Computed values

hexagonal La2O3 (space group P-3m1), Sr on La's site next to Zr on La's site / r2SCAN (remark: the host may rearrange around Sr_La–Zr_La(+1)) / transition level above valence band (+1/0): 0.10 eV